r2SCAN meta-GGA predicts that Mn2Rh4PtAlB2 in #127 has a formation energy of -0.65 eV per atom.